DFT results

crystal	system	functional	remark	maximum zone-center phonon frequency (no LO-TO splitting) [cm^-1]
L10 VIr	+1% biaxial strain in the (100) plane	HSE06	without LO-TO splitting	245